Simulation summary

crystal & space group & functional & rms displacement at 298 K (Na, a) [Å] & rms displacement at 298 K (Na, b) [Å] & rms displacement at 298 K (Na, c) [Å] & rms displacement at 298 K (Ta, a) [Å] & rms displacement at 298 K (Ta, b) [Å] & rms displacement at 298 K (Ta, c) [Å] \\
\hline
NaTa3O8 & Ibam & r²SCAN & 0.156 & 0.122 & 0.126 & 0.056 & 0.060 & 0.057 \\